Calculated properties

r²SCAN+rVV10 run on CsIn3Br4 (Pmmn) finished: unit cell volume (Z = 2) = 556.2 Å³
r²SCAN+rVV10 run on ZnCr2F12 (P-1) finished: unit cell volume = 175.7 Å³, number of formula units Z = 1, volume per atom = 11.71 Å³
N12 run on TiPtAg (P4/nmm) finished: unit cell volume = 96.23 Å³, number of formula units Z = 2
DFT (r2SCAN) run on CsRbAu2S4 (P4/m) finished: unit cell volume = 225.5 Å³, number of formula units Z = 1, volume per atom = 28.18 Å³